formula  symmetry  method  result
YTiZn4  F-43m, cubic  DFT (r2SCAN)  volume of the conventional unit cell 407.3 Å³; number of formula units Z 4
Ba3NiO5  I4/mcm, tetragonal  r2SCAN+U  unit cell volume 611.6 Å³; number of formula units Z 4
BaMgPb  Pnma  DFT-PBEsol  unit cell volume (Z = 4) 387.5 Å³; volume per atom 32.29 Å³
HgCd4Te5  R3m, rhombohedral  HSE06+D3  unit cell volume (hexagonal axes, 30 atoms) 1005 Å³; volume per atom 33.51 Å³
PdB  I4_1/amd, tetragonal  PET-MAD-S 1.6 (machine-learned potential)  cell volume 164.8 Å³; number of atoms in the cell 16; volume per atom 10.30 Å³
Y4ScRu5  P4/mmm, tetragonal  DFT (r2SCAN)  unit cell volume (Z = 1) 188.6 Å³; volume per atom 18.86 Å³
GaBiS2  R-3m, rhombohedral  MACE-MPA-0 (machine-learned potential)  cell volume (hexagonal axes, Z = 3) 300.1 Å³
cadmium tin diphosphide chalcopyrite  -  RPBE  volume of the unit cell 432.8 Å³; number of formula units Z 4
magnesium boronitride  P6_3/mmc, hexagonal  DFT (r2SCAN)  volume of the unit cell 172.6 Å³; number of atoms in the cell 14
LaYZn4Ga4  Cmmm, orthorhombic  PET-OMat-S (machine-learned potential)  volume of the conventional unit cell (20 atoms) 387.1 Å³; volume per atom 19.36 Å³
Sn3Pb5S2Se2Te4  P1, triclinic  DFT-PBEsol  unit-cell volume 468.4 Å³; number of formula units Z 1; volume per atom 29.27 Å³
CSn2Pb  Pmn21  DFT-PBEsol  conventional cell volume 206.9 Å³; number of atoms in the cell 8
CuIn4Sb4S  R3m, rhombohedral  DFT-PBEsol  cell volume V (hexagonal axes) 922.9 Å³; number of atoms in the cell 30
NbZrTa2Ge2  I4mm, tetragonal  DFT (r2SCAN)  volume of the unit cell (12 atoms) 215.4 Å³
SnVH3  Cmcm, orthorhombic  DFT-PBE  cell volume (20 atoms) 201.2 Å³
lead(II) zirconate  I4/m, tetragonal  PET-OMat-S (machine-learned potential)  volume of the unit cell 725.9 Å³; number of formula units Z 8
BaLa7Sb6  P21  r2SCAN+rVV10  unit cell volume 933.2 Å³; number of formula units Z 2
NbW  Cmmm  SevenNet-0 (machine-learned potential)  volume of the unit cell 68.54 Å³; number of formula units Z 2
Co6Pt2FeNi  Amm2, orthorhombic  DFT-PBEsol  unit-cell volume (Z = 2) 233.3 Å³
CaAg2In  I4/mmm  MACE-MPA-0 (machine-learned potential)  unit-cell volume (Z = 2) 177.0 Å³
Ba2PbSnO6  P4/mmm, tetragonal  DFT-PBE  conventional cell volume (Z = 1) 154.4 Å³
GaAlNP  P3m1, trigonal  MACE-MPA-0 (machine-learned potential)  cell volume (Z = 1) 60.88 Å³
B2 nickel monoaluminide  Pm-3m, cubic  DFT-PBEsol  unit cell volume (2 atoms) 23.46 Å³
MnFe2Al3  Pmmm, orthorhombic  DFT (r2SCAN)  unit-cell volume (6 atoms) 78.90 Å³; volume per atom 13.15 Å³